DFT results

MnPdPtIn [I-4m2] was studied in r²SCAN, where its total DOS at the Fermi energy calculated with SOC equals 0.36 per eV per atom.
Cu$_{2}$ZnF$_{6}$ [Pnnm, #58] was studied in r²SCAN, where its slope of E$_{g}$ versus pressure equals -47.7 meV/GPa, its calculated change in band gap per unit volumetric strain equals 2.48 eV, its calculated change in the smallest direct energy gap per unit volumetric strain equals 2.82 eV, its d(log moment)/d(log volume) equals 0.00 and its bulk modulus under hydrostatic loading equals 51.9 GPa.
Within r²SCAN+rVV10, tetragonal Ni$_{3}$P(110)/cuprite Cu$_{2}$O(110) is found to have a shortest interatomic distance across the interface of 2.08 angstrom.
C$_{4}$N$_{2}$S$_{2}$BrCl [Pnma, #62] was studied in r²SCAN+SOC, where its valence-band spin splitting Δ$_{v}$ equals 0.00 meV, its valence-band spin-splitting coefficient α equals 0.00 eV Å, its spin splitting of the conduction band equals 0.00 meV and its linear spin-splitting coefficient of the conduction band equals 0.00 eV Å.